LDA run on Al2 Ga2 N1 P3 [Cm] (remark: doubtful: it includes the strain energy of another functional's geometry) finished: energy of formation = -0.6 eV per atom
r2SCAN and PBEsol+U run on Sr2MnZrS5 [Cmc21] finished: static permittivity = 26